According to MACE-MPA-0 (machine-learned potential), Co1 Cs2 H6 K1 [Fm-3m] has a wavenumber of the lowest-lying optical phonon at the Brillouin zone centre (negative if imaginary) of 71.02 cm-1.
At the r2SCAN meta-GGA level, Co6 Ni1 Y12 [Im-3] shows a site-averaged Co spin moment m_s in atom-centred spheres of 0.97 μB.
At the r2SCAN meta-GGA level, Mn1 Na1 O4 [P21/c] shows a hole effective mass m_h* at 11° from the (001) normal of 6.8 m_0, a hole band mass in a direction inclined at 11° to [100] of 25 m_0 and a hole effective mass along the b axis of 34 m_0.
At the r2SCAN meta-GGA level, O2 Ta1 [I41/a] shows a strongest infrared line wavenumber of 587 cm-1, an I_IR of the strongest band of 1362 km/mol, a combined IR intensity of all vibrational modes of 3743 km/mol and a highest polar longitudinal optical phonon frequency of 774 cm-1.
According to r2SCAN meta-GGA, Al5 Si1 [P-62m] has an ε_2^inter(3 eV) of 5.3 and an ε_2^inter(5 eV) of 1.3.
At the r2SCAN meta-GGA level, K3 Mo1 O7 P1 [C2/m] (300 K) shows a frequency at which the normalised accumulated lattice thermal conductivity for 100 nm crystallites reaches 50% of 47 cm-1.
According to GGA-PBEsol, Co1 Ir5 [P4/mmm] has a bulk modulus B of 353 GPa.
At the r²SCAN+U level, CsFe3W2O11 [P321] shows a modulus of rigidity of 15 GPa and a Young's modulus (Y) of 39 GPa.
At the r²SCAN+rVV10 and r²SCAN level, K2 P2 Pd1 [Cmcm] shows a strongest infrared line wavenumber of 454 cm-1, an I_IR of the strongest band of 186 km/mol, a combined IR intensity of all vibrational modes of 654 km/mol and a highest polar longitudinal optical phonon frequency of 468 cm-1.
According to r²SCAN+rVV10, At1 N1 Zr1 [Pmmn] has a m*_e (∥ layers) of 0.30 m_0, a density-of-states mass of conduction electrons of 1.2 m_0, an effective density of states for electrons at room temperature of 3.2e+19 cm^-3, an energy distance from the lowest conduction band to the next of 1.64 eV, an effective mass (holes) of 0.39 m_0 and an in-plane m_h* of 0.28 m_0.
At the r2SCAN meta-GGA level, the As2 Ir1 La2 O2 Pd1 (001) surface [P-4m2] (top layer La, then 2 O and, on the other side, top layer As, then IrPd) shows an avg. surface energy γ_s of 0.99 J m⁻² and a mean surface stress (f_xx + f_yy)/2 (tension positive) of 0.3 N/m.
According to r2SCAN meta-GGA, O12 Pb1 Rb4 U3 [Im-3m] has a U-site field-gradient asymmetry parameter of 0.00.
At the r²SCAN+rVV10 level, Ga1 In1 S5 Sn2 [Cmc21] shows a formation energy relative to the convex hull of 18 meV atom⁻¹, a cohesive energy of 3.77 eV atom⁻¹, a density of 4.70 g/cm^3 and a formation energy E_f calculated with spin–orbit coupling (SOC) of -0.656 eV atom⁻¹.
According to r²SCAN+rVV10, Cl6 Cs2 Cu1 Yb1 [Fm-3m] has a nearest-neighbour bond length d(Cu–Cl) of 2.50 Å, a nearest-neighbour bond length d(Yb–Cl) of 2.63 Å and a nearest-neighbour bond length d(Cs–Cl) of 3.63 Å.
According to HSE06 + spin-orbit coupling, positive charge carriers (holes) in ordered Ga0.2Al0.8P [Imm2] has an absolute Seebeck coefficient S(T = 900 K) at doping level N = 1e+18 cm⁻³ of 716 uV/K, an absolute Seebeck coefficient S(T = 900 K) at doping level N = 1e+19 cm⁻³ of 518 uV/K, an absolute Seebeck coefficient S(T = 900 K) at doping level N = 1e+20 cm⁻³ of 322 uV/K and an absolute Seebeck coefficient S(T = 900 K) at doping level N = 1e+21 cm⁻³ of 140 uV/K.
According to r2SCAN meta-GGA, Au2 Zr1 [P6/mmm] has an unscreened intraband plasma energy of 5.57 eV, a lowest principal unscreened plasma frequency of 5.01 eV, a lowest-energy plasmon of 4.99 eV, a transparency bandwidth above the plasmon resonance of 0.00 eV, a plasmonic quality factor −ε_1/ε_2 at 633 nm of 0.23 and a solar-weighted absorptance of an optically thick sample of 39 %.